Simulation summary

r²SCAN gives CuNaO3Sn [#62] a principal EFG component Vzz at the Na site of 1.76 ×10²¹ V/m², a quadrupole asymmetry parameter for sodium of 0.95, an absolute value of the nuclear quadrupole coupling constant of sodium of 4.43 MHz, a highest-frequency Na NQR line of 2.52 MHz, a principal EFG component Vzz at the Cu site of -8.81 ×10²¹ V/m² and a quadrupole asymmetry parameter for copper of 0.09.